Simulation summary

According to DFT-r2SCAN, Ti4FeRu3 (space group Pmmm, orthorhombic) has a conventional cell volume (8 atoms) of 112.6 Å³.
At the DFT-r2SCAN level, AgO2 (space group P42/mnm, tetragonal) shows a unit cell volume of 69.36 Å³ and a number of atoms in the cell of 6.
According to DFT-HSE06, KMgZnBO3Cl2 (space group R3) has a conventional cell volume (hexagonal axes, Z = 3) of 577.6 Å³ and a volume per atom of 21.39 Å³.
At the r²SCAN+U level, YCuO2 (space group Pnnm, orthorhombic) shows a volume of the unit cell of 106.2 Å³ and a number of atoms in the cell of 8.
At the DFT-r2SCAN level, HfFeRu2 (space group Fm-3m, cubic) shows a unit cell volume of 240.6 Å³ and a number of atoms in the cell of 16.
At the r²SCAN+rVV10 level, MgZrSe3 (space group R-3, rhombohedral) shows a volume of the unit cell (hexagonal axes) of 719.4 Å³, a number of formula units Z of 6 and a volume per atom of 23.98 Å³.
According to DFT-PBE, GaAgTe2 (space group P-421m) has a volume of the conventional unit cell of 215.7 Å³, a number of formula units Z of 2 and a volume per atom of 26.96 Å³.
According to DFT-r2SCAN, TlAlSCl2 (space group Pnma, orthorhombic) has a conventional cell volume of 547.4 Å³ and a number of atoms in the cell of 20.
At the r²SCAN+rVV10 level, AlSeCl (space group P21/c, monoclinic) shows a volume of the unit cell (Z = 4) of 315.5 Å³ and a volume per atom of 26.29 Å³.
At the r²SCAN+rVV10 level, NaB3O5 (space group I-42d) shows a unit cell volume of 946.8 Å³ and a number of atoms in the cell of 72.
According to HSE12, Y2ZrTaAs2 (space group Immm, orthorhombic) has a unit-cell volume (12 atoms) of 254.0 Å³.
According to PET-OMat-S (machine-learned potential), Al12CoNi2 (space group C2/m) has a cell volume V (Z = 2) of 459.1 Å³.
At the DFT-r2SCAN level, Pa2Ni2In (space group P4/mbm, tetragonal) shows a cell volume of 194.8 Å³, a number of formula units Z of 2 and a volume per atom of 19.48 Å³.
At the SevenNet-0+D3(BJ) (machine-learned potential) level, LuScTi2O7 (space group C2, monoclinic) shows a volume of the unit cell of 299.5 Å³ and a number of atoms in the cell of 22.
At the rSCAN level, CdSc2O4 (space group P-42m) shows a unit-cell volume (7 atoms) of 115.8 Å³.
At the HSE03 level, Rh2MgIn (space group P4/mmm, tetragonal) shows a unit cell volume of 62.21 Å³, a number of atoms in the cell of 4 and a volume per atom of 15.55 Å³.
At the DFT-r2SCAN level, Mo2P3 (space group P-6m2) shows a unit cell volume (5 atoms) of 77.90 Å³.
According to DFT-HSE06, Y2CuGe4O12 (space group P-1) has a cell volume of 252.9 Å³ and a number of formula units Z of 1.
At the DFT-PBE level, Y2C (space group R-3m) shows a unit-cell volume (hexagonal axes, 9 atoms) of 207.2 Å³ and a volume per atom of 23.02 Å³.
According to MACE-MPA-0 (machine-learned potential), calcite-type nitrate of soda has a volume of the conventional unit cell (hexagonal axes, 30 atoms) of 398.6 Å³.
At the DFT-PBEsol level, AcAl11GeO17N2 (space group Cmc21, orthorhombic) shows a conventional cell volume (Z = 4) of 1207 Å³ and a volume per atom of 9.430 Å³.
At the r²SCAN+U level, K2NiPdF6 (space group P4/mmm, tetragonal) shows a volume of the conventional unit cell (10 atoms) of 142.1 Å³.
According to DFT-r2SCAN, YAuRu2O6 (space group P-3, trigonal) has a conventional cell volume (Z = 8) of 1036 Å³ and a volume per atom of 12.95 Å³.
At the PBE+U level, BiNiTiO5 (space group P-1) shows a unit cell volume (Z = 2) of 223.5 Å³ and a volume per atom of 13.97 Å³.
According to DFT-PBEsol, Cs3Au2Br (space group P4/mmm) has a cell volume (Z = 1) of 222.6 Å³ and a volume per atom of 37.10 Å³.
According to PET-MAD-S 1.6 (machine-learned potential), purple plague (AuAl2) has a cell volume (12 atoms) of 219.1 Å³.
According to DFT-PBEsol, YCrB4 (space group Cmmm) has a cell volume V of 228.3 Å³ and a number of formula units Z of 4.
According to MACE-MPA-0 (machine-learned potential), FePbGe (space group Ima2, orthorhombic) has a cell volume V (Z = 4) of 223.8 Å³.
According to DFT-HSE06, CdScAsS (space group R3m, rhombohedral) has a cell volume V (hexagonal axes, 12 atoms) of 324.1 Å³.
According to r²SCAN+rVV10, YScS3 (space group C2/m, monoclinic) has a unit cell volume of 466.2 Å³, a number of formula units Z of 4 and a volume per atom of 23.31 Å³.
At the DFT-r2SCAN level, Y2Rh3Al5 (space group Cmc21, orthorhombic) shows a cell volume of 707.2 Å³, a number of formula units Z of 4 and a volume per atom of 17.68 Å³.
According to DFT-PBEsol, PtAu (space group P-3m1, trigonal) has a unit cell volume (Z = 2) of 64.05 Å³.